First-principles data

According to r²SCAN, CsCu2Se2 [No. 139] has a transparency bandwidth above the lowest plasmon energy of 0.55 eV, a spectral bandwidth of optical hyperbolicity of 0.50 eV, a metric chroma (C*) of 18, a CIE 1976 lightness (L*) of 53, an a* (+ red, − green) of -8 and a CIE 1976 colour parameter b* of 16.
According to r²SCAN, C17H50Br [No. 1] has a transparency bandwidth above the lowest plasmon energy of 7.30 eV, a spectral bandwidth of optical hyperbolicity of 0.95 eV, a metric chroma (C*) of 43, a CIE 1976 lightness (L*) of 46, an a* (+ red, − green) of 8 and a CIE 1976 colour parameter b* of 42.